Cd2TeS (Cm) by PBEsol (remark: doubtful) -> mean linear expansion coefficient α at room temperature 3.577 ppm/K
NaNbO3 (Pm-3m) by r2SCAN -> theoretical density 4.42 g/cc, energy relative to competing phases 33 meV per atom, cohesive energy 5.91 eV per atom; vs experiment: NaNbO3 (lueshite, Pbcm): density 4.44 g/cm³
Rh2CsSi2 (I4/mmm) by PBE -> net spin moment 0.00 μB/atom
Bi2TeI (R-3m) by r2SCAN+rVV10 -> net spin moment 0.00 μB/atom